Calculated properties

According to DFT-r2SCAN, In4NiCa [Cmcm] has an electrons per atom (filled shells, Ni 3d) of 9.0, a band centre from the Fermi level (filled shells, Ni 3d) of -1.72 eV, an electrons per atom (filled shells, In 5s) of 1.2, a band centre from the Fermi level (filled shells, In 5s) of -5.52 eV, an electrons per atom (filled shells, In 5p) of 2.2 and a band centre from the Fermi level (filled shells, In 5p) of -3.07 eV.

At the DFT-r2SCAN level, Ga2CuNb [P4/mmm] shows an electrons per atom (filled shells, Ga 4p) of 2.2 and a band centre from the Fermi level (filled shells, Ga 4p) of -4.16 eV.

At the DFT-r2SCAN level, NpYK2O6 [Fm-3m] shows an electrons per atom (filled shells, Np 5f) of 3.5, a band centre from the valence band top (filled shells, Np 5f) of -1.93 eV, an electrons per atom (filled shells, O 2p) of 4.7 and a band centre from the valence band top (filled shells, O 2p) of -1.72 eV.

According to DFT-r2SCAN, Sc2MgHfN [P4/mmm] has an electrons per atom (filled shells, Sc 3d) of 1.9, a band centre from the Fermi level (filled shells, Sc 3d) of -1.59 eV, an electrons per atom (filled shells, Hf 5d) of 3.1, a band centre from the Fermi level (filled shells, Hf 5d) of -1.78 eV, an electrons per atom (filled shells, N 2p) of 4.2 and a band centre from the Fermi level (filled shells, N 2p) of -4.60 eV.

At the DFT-r2SCAN level, Sr2Zn3P2O14Te2 [P21/c] shows an electrons per atom (filled shells, Te 5p) of 1.9, a band centre from the valence band top (filled shells, Te 5p) of -3.94 eV, an electrons per atom (filled shells, O 2p) of 5.1 and a band centre from the valence band top (filled shells, O 2p) of -2.65 eV.

At the r2SCAN+rVV10 level, Tl6PaCl12 [R-3] shows an electrons per atom (filled shells, Cl 3p) of 5.3 and a band centre from the Fermi level (filled shells, Cl 3p) of -2.39 eV.

At the r2SCAN+U level, NaCo2CrF8 [Cmmm] shows an electrons per atom (filled shells, Co 3d) of 7.1, a band centre from the valence band top (filled shells, Co 3d) of -2.22 eV, an electrons per atom (filled shells, Cr 3d) of 3.8, a band centre from the valence band top (filled shells, Cr 3d) of -2.63 eV, an electrons per atom (filled shells, F 2p) of 5.7 and a band centre from the valence band top (filled shells, F 2p) of -4.08 eV.

At the r2SCAN+U level, Co2SrBa2O6 [R-3m] shows an electrons per atom (filled shells, Ba 5p) of 5.9, a band centre from the valence band top (filled shells, Ba 5p) of -11.67 eV, an electrons per atom (filled shells, Co 3d) of 6.9, a band centre from the valence band top (filled shells, Co 3d) of -4.53 eV, an electrons per atom (filled shells, O 2p) of 5.2 and a band centre from the valence band top (filled shells, O 2p) of -2.19 eV.

According to DFT-r2SCAN, Ga3ZnNi4 [P4/mmm] has an electrons per atom (filled shells, Ni 3d) of 9.0, a band centre from the Fermi level (filled shells, Ni 3d) of -2.11 eV, an electrons per atom (filled shells, Zn 3d) of 9.9, a band centre from the Fermi level (filled shells, Zn 3d) of -7.68 eV, an electrons per atom (filled shells, Ga 4s) of 1.1 and a band centre from the Fermi level (filled shells, Ga 4s) of -7.81 eV.

According to DFT-r2SCAN, TiZr [Pmc21] has an electrons per atom (filled shells, Zr 4d) of 3.2, a band centre from the Fermi level (filled shells, Zr 4d) of -1.58 eV, an electrons per atom (filled shells, Ti 3d) of 2.8 and a band centre from the Fermi level (filled shells, Ti 3d) of -1.29 eV.

According to DFT-r2SCAN, ZrMn6Sn6 [P6/mmm] has an electrons per atom (filled shells, Sn 5p) of 3.0 and a band centre from the Fermi level (filled shells, Sn 5p) of -3.35 eV.

At the r2SCAN+U level, In2CrWO8 [Cmmm] shows an electrons per atom (filled shells, In 5s) of 0.5, a band centre from the valence band top (filled shells, In 5s) of -5.55 eV, an electrons per atom (filled shells, In 5p) of 0.6, a band centre from the valence band top (filled shells, In 5p) of -4.06 eV, an electrons per atom (filled shells, Cr 3d) of 3.9 and a band centre from the valence band top (filled shells, Cr 3d) of -3.06 eV.

At the r2SCAN+rVV10 level, C12H9CoO4 [C2/c] shows an electrons per atom (filled shells, O 2p) of 4.7 and a band centre from the valence band top (filled shells, O 2p) of -2.68 eV.

At the r2SCAN+rVV10 level, Y2GaSb [Cmcm] shows an electrons per atom (filled shells, Y 4d) of 2.0, a band centre from the Fermi level (filled shells, Y 4d) of -2.16 eV, an electrons per atom (filled shells, Ga 4s) of 1.1, a band centre from the Fermi level (filled shells, Ga 4s) of -6.14 eV, an electrons per atom (filled shells, Ga 4p) of 2.5 and a band centre from the Fermi level (filled shells, Ga 4p) of -1.81 eV.

At the DFT-r2SCAN level, Pd9CrTi2 [P4/mmm] shows an electrons per atom (filled shells, Ti 3d) of 2.6, a band centre from the Fermi level (filled shells, Ti 3d) of -2.58 eV, an electrons per atom (filled shells, Cr 3d) of 4.8, a band centre from the Fermi level (filled shells, Cr 3d) of -1.57 eV, an electrons per atom (filled shells, Pd 4d) of 9.3 and a band centre from the Fermi level (filled shells, Pd 4d) of -3.04 eV.

At the DFT-r2SCAN level, UAcN3 [Pm-3m] shows an electrons per atom (filled shells, U 5f) of 2.7, a band centre from the valence band top (filled shells, U 5f) of -2.03 eV, an electrons per atom (filled shells, N 2p) of 3.7 and a band centre from the valence band top (filled shells, N 2p) of -2.52 eV.